Formula	Space group	Functional	μ_0M_s [T]	Spin polarisation at the Fermi level [%]
Fe8Co2Zn	C2/m	DFT (r2SCAN)	2.25	-33